Formula & Symmetry & Method & Calculated minimum direct energy gap [eV] \\
\hline
monoclinic PuPbCsS3 & P2_1/m & HSE & 2.03 \\